Calculated properties

With hybrid DFT (HSE06), we obtain for SiGeN2O (P1) (-0.75% biaxial strain in the (001) plane) a computed minimum direct band gap of 5.498 eV, a total energy per atom referenced to zero strain of 1.079 meV atom⁻¹ and an average in-plane stress (tensile positive) of -1.880 GPa. Calculations on the Ta<sub>Hf</sub>–N<sub>i</sub> center in monoclinic HfO<sub>2</sub> (P2<sub>1</sub>/c, No. 14) with PBE0 (remark: Ta_Hf–N_i(-2) can rearrange into a lower defect; Ta_Hf–N_i can rearrange into a lower defect; N_i(-3) can rearrange into a lower defect; the host may rearrange around N_i(-3); N_i can rearrange into a lower defect) yield an association energy for (Ta<sub>Hf</sub>-N<sub>i</sub>)<sup>2-</sup> from Ta<sub>Hf</sub><sup>1+</sup> + N<sub>i</sub><sup>3-</sup> (positive = bound) of 1.10 eV.